Ba2CuTeO6 (space group C2/m, No. 12) / r2SCAN+U with independent particles and r2SCAN+U's gap, at long wavelengths / long-wavelength birefringence in the independent-particle approximation 0.107 / n(0) (IPA) 2.09
beta-GaSe (space group P63/mmc) / r2SCAN with independent particles and HSE06's gap, at long wavelengths / long-wavelength birefringence in the independent-particle approximation 0.020 / n(0) (IPA) 2.70; vs experiment: GaSe (phase not stated): size of the birefringence = 0.373 (single crystal, negative uniaxial), refractive index = 2.6 (mid-infrared)